Computed values

Task: estimate the r2SCAN meta-GGA result for Ag3Cs4F12K (#139).
Answer: dNN(Ag–F) 2.03 angstrom, dNN(K–F) 2.41 angstrom and dNN(Cs–F) 3.19 angstrom

Q: What does r2SCAN meta-GGA give for Al2B2F2O6Sn (#141)?
A: The dNN(B–O) is 1.37 angstrom, the dNN(Al–F) is 1.82 angstrom and the dNN(Sn–O) is 2.26 angstrom.

Task: estimate the r2SCAN meta-GGA result for Lu2Ni3P4 (#115).
Answer: dNN(Ni–P) 2.21 angstrom and dNN(Lu–P) 2.87 angstrom

Task: estimate the r2SCAN meta-GGA result for RhSi2Sr (#63).
Answer: dNN(Rh–Si) 2.43 angstrom and dNN(Sr–Rh) 3.16 angstrom

Task: estimate the r2SCAN meta-GGA result for Hf5TaC6 (C2/m).
Answer: dNN(Ta–C) 2.27 angstrom and dNN(Hf–C) 2.30 angstrom

Task: estimate the r2SCAN+rVV10 result for Cs4GeS4 (#137).
Answer: dNN(Ge–S) 2.23 angstrom and dNN(Cs–S) 3.49 angstrom

Q: What does r2SCAN+rVV10 give for BrInTe (#14)?
A: The dNN(In–Br) is 2.55 angstrom and the dNN(In–Te) is 2.79 angstrom.

Task: estimate the r2SCAN meta-GGA result for Co2NbTa2W (#42).
Answer: dNN(Co–Co) 2.46 angstrom, dNN(Ta–Co) 2.57 angstrom, dNN(W–Co) 2.59 angstrom and dNN(Nb–Co) 2.60 angstrom

Q: What does r2SCAN meta-GGA give for As2Pd7Sb2Zn (#139)?
A: The dNN(Pd–As) is 2.44 angstrom, the dNN(Pd–Sb) is 2.69 angstrom and the dNN(Pd–Zn) is 2.74 angstrom.

Q: What does r2SCAN meta-GGA give for Sr2GaPaO6 (P21/c)?
A: The dNN(Ga–O) is 2.01 angstrom, the dNN(Pa–O) is 2.16 angstrom and the dNN(Sr–O) is 2.55 angstrom.

Q: What does r2SCAN+U give for Ba3Mn2NbO9 (#12)?
A: The dNN(Mn–O) is 1.94 angstrom, the dNN(Nb–O) is 1.97 angstrom and the dNN(Ba–O) is 2.76 angstrom.

Q: What does r2SCAN meta-GGA give for Ag2Ga6Mg (#191)?
A: The dNN(Ga–Ga) is 2.65 angstrom, the dNN(Ag–Ag) is 2.88 angstrom and the dNN(Mg–Mg) is 2.88 angstrom.

Q: What does r2SCAN meta-GGA give for Ge3Mn5Y (#63)?
A: The dNN(Mn–Ge) is 2.48 angstrom, the dNN(Mn–Mn) is 2.58 angstrom and the dNN(Y–Ge) is 3.06 angstrom.

Task: estimate the r2SCAN meta-GGA result for CPdV2 (#194).
Answer: dNN(V–C) 2.00 angstrom and dNN(V–Pd) 2.72 angstrom

Q: What does r2SCAN meta-GGA give for Al2NiPt2ZnZr3 (#38)?
A: The dNN(Ni–Al) is 2.45 angstrom, the dNN(Ni–Zn) is 2.53 angstrom, the dNN(Pt–Al) is 2.71 angstrom and the dNN(Zr–Pt) is 2.79 angstrom.

Task: estimate the r2SCAN meta-GGA result for B2Ir3Y (#191).
Answer: dNN(Ir–B) 2.22 angstrom and dNN(Y–Y) 3.12 angstrom